NiZn2 (space group Pnma) was studied in r2SCAN meta-GGA, where its real part of the dielectric function at 633 nm equals -7.9 and its imaginary part of the dielectric function at 633 nm equals 15. Within r2SCAN meta-GGA, tetragonal Pd₈Bi₂As (space group P4/mmm, #123) is found to have a real part of the dielectric function at 633 nm of -6.0 and an imaginary part of the dielectric function at 633 nm of 27.